First-principles data

Within r2SCAN meta-GGA, SnTc(PO4)2 [C2/m] is found to have a unit cell volume (24 atoms) of 313.0 Å³.